Computed values

r²SCAN+rVV10 predicts that Pb(111) deposited on PbF2(111) (remark: this method failed a lab check: a work of adhesion's change between two substrates) has a separation work of 0.37 J/m2, a work of adhesion (capped at twice the metal surface energy) of 0.37 J/m2 and a contact angle θ of 101 deg. r²SCAN+rVV10 predicts that ZnO(10-10)/OsAl2(001) has an ideal work of separation (W_sep) of 2.42 J/m2, a minimum interfacial distance of 1.82 Å and an interfacial dipole shift of 1.22 eV. r²SCAN+rVV10 predicts that TiAlN2(110) [rock salt (100)]/Ru(10-10) has an ideal work of separation (W_sep) of 2.86 J/m2, a minimum interfacial distance of 2.31 Å and a ΔΦ (TiAlN2 relative to Ru) of -2.37 eV. r²SCAN+rVV10 predicts that AgInO2(01-12)/Si(110) has an ideal work of separation (W_sep) of 2.16 J/m2, a minimum interfacial distance of 1.64 Å and an interfacial dipole shift of -0.39 eV. r²SCAN+rVV10 predicts that Im-3m Cr(110) on Pm-3m LaAlO3(110) (remark: this method failed a lab check: work of separation) has an ideal work of separation (W_sep) of 2.13 J/m2. r²SCAN+rVV10 gives Os(0001) deposited on Mo-terminated Mo2B(001) a separation work of 5.84 J/m2, a work of adhesion (capped at twice the metal surface energy) of 5.84 J/m2, a contact angle θ of 53 deg and an equilibrium interface separation deq of 2.26 Å. r²SCAN+rVV10 predicts that MnPt(110)/Ba2ZnSb2(011) (remark: this method failed a lab check: work of separation) has an ideal work of separation (W_sep) of 1.84 J/m2. r²SCAN+rVV10 gives Rb2P3(111)/BaSnO3(100) an ideal work of separation (W_sep) of 0.757 J/m2, a minimum interfacial distance of 2.73 Å and an interfacial dipole shift of -1.74 eV. r²SCAN+rVV10 predicts that Im-3m Nb(100) on Fm-3m TiC(100) has an ideal work of separation (W_sep) of 3.43 J/m2, a minimum interfacial distance of 2.20 Å and a ΔΦ (Nb relative to TiC) of -0.981 eV. r²SCAN+rVV10 gives NdB6(111)/Lu(0001) an ideal work of separation (W_sep) of 2.53 J/m2, a minimum interfacial distance of 2.39 Å and a ΔΦ (NdB6 relative to Lu) of 0.344 eV. r²SCAN+rVV10 predicts that ferroelectric orthorhombic HfO2(110)/Dy2O3(110) has an ideal work of separation (W_sep) of 3.33 J/m2, a minimum interfacial distance of 2.05 Å and an interfacial dipole shift of 1.98 eV. r²SCAN+rVV10 gives Pmn21 Ag3AsS4(010) on I-42d CuInS2(101) an ideal work of separation (W_sep) of 0.453 J/m2, a minimum interfacial distance of 2.11 Å and an interfacial dipole shift of 0.108 eV.